First-principles data

Task: estimate the r²SCAN result for Ru1 Ta3 (P4/mmm).
Answer: conventional cell volume (4 atoms) 67.20 Å³

Q: What does LDA give for Ir1 Li3 O4 (Cmmm) (remark: not the ground state; doubtful)?
A: The unit cell volume (16 atoms) is 137.1 Å³.

Task: estimate the SevenNet-0 (machine-learned potential) result for Cu1 Ni1 (P-6m2).
Answer: unit-cell volume (Z = 1) 22.43 Å³

Q: What does PET-OMat-S (machine-learned potential) give for tetragonal Ni3Ta?
A: The unit cell volume is 98.50 Å³ and the number of atoms in the cell is 8.

Task: estimate the SevenNet-0+D3(BJ) (machine-learned potential) result for C18H10Te4 (P-1).
Answer: conventional cell volume 432.6 Å³ and number of atoms in the cell 32

Q: What does GGA-PBEsol give for In1 N5 Sc2 Y2 (Immm)?
A: The cell volume is 255.4 Å³ and the number of formula units Z is 2.

Task: estimate the GGA-PBEsol result for Ba1 Cu1 La1 Se3 (P2_1/m).
Answer: volume of the conventional unit cell (Z = 2) 338.2 Å³ and volume per atom 28.18 Å³

Q: What does SCAN give for ScBN2 (P3m1)?
A: The volume of the conventional unit cell is 40.48 Å³, the number of formula units Z is 1 and the volume per atom is 10.12 Å³.

Q: What does PET-MAD-S 1.6 (machine-learned potential) give for Ga5 Zn1 Zr2 (Cmmm)?
A: The unit cell volume is 273.3 Å³ and the number of formula units Z is 2.

Task: estimate the PW91+SOC result for MoAg (Cmmm).
Answer: unit cell volume 65.76 Å³, number of formula units Z 2 and volume per atom 16.44 Å³

Task: estimate the rSCAN result for Ga1 Ir1 Ru1 Ti1 (F-43m).
Answer: cell volume 223.8 Å³, number of formula units Z 4 and volume per atom 13.99 Å³

Q: What does GGA-PBEsol give for PbGaAlO4 (P4/nbm)?
A: The cell volume V is 203.4 Å³ and the number of formula units Z is 2.